compound	symmetry	theory	remark	result
orthorhombic Rb2Cu9S6	Pmm2	r2SCAN meta-GGA	-	unit cell volume 311.6 Å³; number of formula units Z 1; volume per atom 18.33 Å³
trigonal PbSiGe2	P3m1	PET-OMat-S (machine-learned potential)	-	cell volume (Z = 2) 219.4 Å³; volume per atom 27.43 Å³
monoclinic Sc2Cu2Zn3	C2/m	r2SCAN meta-GGA	-	volume of the unit cell (Z = 2) 220.1 Å³
orthorhombic MgNb2O5	Cmcm	r2SCAN meta-GGA	-	unit-cell volume 396.7 Å³; number of atoms in the cell 32; volume per atom 12.40 Å³
cubic HeCa2Si	Fm-3m	HSE06 hybrid DFT	-	volume of the unit cell (16 atoms) 382.6 Å³
tetragonal YNi2Si2	I4/mmm	rSCAN	-	unit-cell volume (10 atoms) 147.5 Å³
C40 tantalum digermanide	-	GGA-PBEsol	-	unit cell volume (Z = 3) 142.1 Å³
trigonal Ag3AuInSn	P3m1	HSE06 hybrid DFT	-	unit cell volume 118.7 Å³; number of atoms in the cell 6; volume per atom 19.79 Å³
tetragonal Pb2ZrSnO6	P4mm	SevenNet-l3i5 (machine-learned potential)	-	conventional cell volume 147.1 Å³; number of atoms in the cell 10
rhombohedral ScSbO3	R-3	MACE-MPA-0 (machine-learned potential)	doubtful: it relaxed to a cell whose proportions differ from the given one's by over 8%	unit cell volume (hexagonal axes) 458.1 Å³; number of formula units Z 6
hexagonal RbGe (rubidium monogermanide)	P-62m	AM05	-	unit-cell volume 568.4 Å³; number of atoms in the cell 12
monoclinic In3Ga3Al2P8	C2	PET-OMat-S (machine-learned potential)	-	cell volume 729.0 Å³; number of formula units Z 2
monoclinic Ag3Zn2F8	C2/m	GGA-PBEsol	-	volume of the conventional unit cell 374.2 Å³; number of formula units Z 2
monoclinic Zr2GaSe4	P2/m	GGA-PBEsol	-	unit cell volume (7 atoms) 176.7 Å³; volume per atom 25.24 Å³
orthorhombic CuAlTeSe	P222_1	r2SCAN+rVV10	-	volume of the unit cell 192.8 Å³; number of formula units Z 2
hexagonal Te2Se2O3	P-62c	r2SCAN+rVV10	-	unit cell volume (14 atoms) 304.4 Å³
rhombohedral ZrWN2	R-3m	PET-OMat-S (machine-learned potential)	-	volume of the conventional unit cell (hexagonal axes, Z = 3) 133.0 Å³
cubic FeCo3	Pm-3m	PET-OMat-S (machine-learned potential)	-	conventional cell volume (Z = 1) 44.25 Å³
trigonal MoSSe	P3m1	PET-OMAD-S+D3(BJ) (machine-learned potential)	-	volume of the unit cell (12 atoms) 209.3 Å³
tetragonal Ca2AgSn	P4/mmm	r2SCAN meta-GGA	-	cell volume V (Z = 1) 105.8 Å³
CoSnTa2O8	Cmmm	r2SCAN+U	-	cell volume V (24 atoms) 279.4 Å³
tetragonal FeCoPt2	P4/mmm	r2SCAN meta-GGA	-	unit cell volume 54.52 Å³; number of formula units Z 1
triclinic Li2Ba7Cd2P12O40	P-1	MACE-MPA-0 (machine-learned potential)	-	unit cell volume (63 atoms) 953.1 Å³
orthorhombic ZnCdS2O8	Amm2	PBEsol+D3(BJ)	-	cell volume 272.6 Å³; number of atoms in the cell 24; volume per atom 11.36 Å³